Simulation summary

hybrid DFT (HSE06) run on B3 MgSe, Br_Se finished: E(1+/0) - E_VBM = 3.60 eV, donor ionization energy (1+/0) = 0.07 eV
hybrid DFT (HSE06) run on wurtzite AlN, W_i (remark: further charges may be stable) finished: E(1+/0) - E_VBM = 3.79 eV, donor ionization energy (1+/0) = 1.81 eV
r2SCAN with HSE06 band edges run on c-Zr3N4 [#220], P_N finished: E(2+/0) - E_VBM = 0.61 eV, E_CBM - E(2+/0) = 0.95 eV
hybrid DFT (HSE06) run on InTm2Na3Se6 [#12], N_Se, Wyck. 4i, x/a = 0.25, y/b = 0, z/c = 0.73 (remark: further charges may be stable; 4f levels left out) finished: E(1+/1-) - E_VBM = 0.50 eV, E_CBM - E(1+/1-) = 1.71 eV
hybrid DFT (HSE06) run on Al4CaO7 [#15], Mg_Al, 8f site at (0.12, 0.44, 0.74) (remark: further charges may be stable) finished: acceptor ionization energy (0/1-) = 1.03 eV, E_CBM - E(0/1-) = 4.80 eV
hybrid DFT (HSE06) run on GaPt2Zr2Sb [#122], Ge_Sb finished: acceptor ionization energy (0/1-) = 0.04 eV, E_CBM - E(0/1-) = 1.36 eV
DD-RSH-CAM run on SiP2O7 [#176], F_O, Wyck. 12i, x/a = 0.06, y/b = 0.33, z/c = 0.09 finished: E(1+/1-) - E_VBM = 6.65 eV, E_CBM - E(1+/1-) = 4.53 eV
r2SCAN with HSE06 band edges run on α-AlCuCl4, V_Cu (remark: further charges may be stable) finished: acceptor ionization energy (0/1-) = 1.28 eV, E_CBM - E(0/1-) = 3.21 eV
DD-RSH-CAM run on W2Li2O7 [#2], Nb_W, Wyck. 2i, x/a = 0.19, y/b = 0.95, z/c = 0.84 finished: E(2+/1+) - E_VBM = 2.10 eV, E_CBM - E(2+/1+) = 4.78 eV, E(1+/0) - E_VBM = 2.65 eV, donor ionization energy (1+/0) = 4.23 eV, acceptor ionization energy (0/1-) = 2.76 eV, E_CBM - E(0/1-) = 4.12 eV
PBE0 run on beta-Si3N4 [P63/m], B on Si's site next to B on Si's site (remark: the host may rearrange around B_Si–B_Si(0)) finished: acceptor ionization energy (0/1-) = 1.99 eV
hybrid DFT (HSE06) run on rock-salt CdS [#225], Cl_S finished: E(1+/0) - E_VBM = 1.24 eV, donor ionization energy (1+/0) = 0.00 eV; vs lab value: CdS (P63mc): defect level below the conduction band 32.7 meV (for Cl, donor, S site), defect level below the conduction band 0.03 eV (for Cl, donor, on S site)
DFT (r2SCAN) run on InGaZnO4 glass, As_Ga, averaged over sites (remark: the same calculation in HSE06 failed its lab check; a learned potential made the glass; only 3 of 6 sites gave a value) finished: acceptor ionization energy (0/1-) = 2.88 eV
DD-RSH-CAM run on C9H7NO4Zn [C2/c], O vacancy, site 8f at 0.06 0.1 0.57 finished: E(2+/1+) - E_VBM = 1.50 eV, E_CBM - E(2+/1+) = 4.89 eV, E(1+/0) - E_VBM = 3.27 eV, donor ionization energy (1+/0) = 3.12 eV, acceptor ionization energy (0/1-) = 5.54 eV, E_CBM - E(0/1-) = 0.85 eV
r2SCAN with HSE06 band edges run on β-MgMoO4 [C2/m], Li on Mg's site, site 4g at 0 0.18 0 finished: acceptor ionization energy (0/1-) = 1.38 eV, E_CBM - E(0/1-) = 3.82 eV
DD-RSH-CAM run on cryolite-type ScNa3F6, F_i finished: E(1+/0) - E_VBM = 3.10 eV, donor ionization energy (1+/0) = 10.83 eV, acceptor ionization energy (0/1-) = 5.45 eV, E_CBM - E(0/1-) = 8.48 eV
r2SCAN with HSE06 band edges run on erbium pyrogermanate (Er2Ge2O7), V_Er (remark: 4f levels left out) finished: E(2-/3-) - E_VBM = 2.89 eV, E_CBM - E(2-/3-) = 2.88 eV
hybrid DFT (HSE06) run on Sn2Ba3P4 [#14], Se_P, at (0.07, 0.68, 0.2) on a 4e lattice site finished: E(1+/0) - E_VBM = 1.33 eV, donor ionization energy (1+/0) = 0.02 eV, acceptor ionization energy (0/1-) = 1.34 eV, E_CBM - E(0/1-) = 0.00 eV
r2SCAN with HSE06 band edges run on GaO [P41212], O vacancy finished: E(2+/0) - E_VBM = 1.42 eV, E_CBM - E(2+/0) = 3.45 eV, acceptor ionization energy (0/1-) = 3.77 eV, E_CBM - E(0/1-) = 1.10 eV, E(1-/2-) - E_VBM = 4.13 eV, E_CBM - E(1-/2-) = 0.73 eV
hybrid DFT (HSE06) run on sulvanite-type TaCu3S4, S_i (remark: further charges may be stable) finished: E(1+/0) - E_VBM = 0.32 eV, donor ionization energy (1+/0) = 2.61 eV, E(0/2-) - E_VBM = 2.86 eV, E_CBM - E(0/2-) = 0.06 eV
hybrid DFT (HSE06) run on GaInAg2Te4 [#82], Mg_In finished: acceptor ionization energy (0/1-) = 0.04 eV, E_CBM - E(0/1-) = 1.09 eV
r2SCAN with HSE06 band edges run on GaSr3N3 [#176], Gd_Sr (remark: further charges may be stable; 4f levels left out) finished: E(1+/0) - E_VBM = 1.41 eV, donor ionization energy (1+/0) = 0.02 eV
r2SCAN+rVV10 with HSE06 band edges run on ScBiS3 [#11], Zr_Sc finished: E(1+/0) - E_VBM = 1.80 eV, donor ionization energy (1+/0) = 0.01 eV
hybrid DFT (HSE06) run on 2H-MoS2, Re_Mo (remark: the donor level of Re_Mo is probably too deep) finished: E(1+/0) - E_VBM = 1.01 eV, donor ionization energy (1+/0) = 0.43 eV
hybrid DFT (HSE06) run on Al4BaS7 [#31], Ba_i (remark: further charges may be stable) finished: E(2+/1+) - E_VBM = 3.22 eV, E_CBM - E(2+/1+) = 0.93 eV, E(1+/0) - E_VBM = 3.47 eV, donor ionization energy (1+/0) = 0.68 eV